Simulation summary

[r2SCAN] BaGd2O4 (Cmcm): unit cell volume = 459.5 Å³, number of atoms in the cell = 28
[vdW-DF-C09] In2GaS4 (P3m1): unit cell volume = 168.9 Å³, number of formula units Z = 1, volume per atom = 24.13 Å³
[PBEsol] Al5As2Sb3 (R3m): unit cell volume (hexagonal axes) = 797.1 Å³, number of atoms in the cell = 30
[r2SCAN] bismuth scandium sulfide (BiSc8S4) (I4/m): unit cell volume = 542.4 Å³, number of formula units Z = 2
[r2SCAN] BaSnS3 (P4mm): unit cell volume (5 atoms) = 139.4 Å³
[r2SCAN+rVV10] CdCu2SiTe2Se2 (C2): unit cell volume (Z = 2) = 395.5 Å³, volume per atom = 24.72 Å³
[PBE] calcium osmium oxide (CaOsO3) (I4/mcm): unit cell volume = 240.9 Å³, number of atoms in the cell = 20
[vdW-DF3-opt2] BaAg3In (I4mm): unit cell volume (10 atoms) = 259.3 Å³
[PBEsol] ruthenium palladium platinum germanide (RuPdPt6Ge4) (Pm): unit cell volume (Z = 1) = 179.1 Å³
[rVV10] TaNbCSe2 (Cm): unit cell volume (Z = 6) = 537.6 Å³
[r2SCAN] intermetallic Mn2Al (Fmmm): unit cell volume = 135.5 Å³, number of formula units Z = 4
[HSE06] IrNi2RuCu2 (C2/m): unit cell volume = 289.9 Å³, number of formula units Z = 4
[r2SCAN] In5As3Se3 (Pmm2): unit cell volume (Z = 1) = 326.3 Å³
[PBEsol] calcium nickel oxide (Ca3Ni2O6) (R-3c): unit cell volume (hexagonal axes, Z = 6) = 727.6 Å³
[r2SCAN] sodium rhodium fluoride (NaRhF5) (C2/c): unit cell volume (28 atoms) = 403.5 Å³, volume per atom = 14.41 Å³
[r2SCAN] strontium iridium oxide (Sr3Ir2O7) (P2/c): unit cell volume (24 atoms) = 317.8 Å³